Crystal & Symmetry & System & Theory & Remark & Formation energy ΔEf with the Fermi level at the center of the bandgap [eV] \\
\hline
Ca3InP3 & Pnma & substitutional lithium on the calcium site (Li(Ca)), Wyckoff 4c, x = 0.27, y = 0.25, z = 0.29, in the chemical potential limit that most favors the defect & r2SCAN with HSE06 band edges & further charges may be stable & 0.46 \\
scandium(III) selenide (Sc2Se3) & C2/m & selenium vacancy (V(Se)), 4i site, fractional coordinates 0.26, 0, 0.75, growth regime where this defect forms most readily & r2SCAN with HSE06 band edges & further charges may be stable & 0.86 \\